| Compound | Space group | Method | Computed smallest direct band-gap energy E_g,dir [eV] | Computed band gap with SOC [eV] | Computed direct band gap with SOC [eV] |
|---|---|---|---|---|---|
| Ba3PtAs4 | Immm | hybrid DFT (HSE06) | 0.20 | 0.07 | 0.19 |
| trigonal Tl3Mg2SnCl9 | No. 164 | hybrid DFT (HSE06) | 3.95 | 3.57 | 3.63 |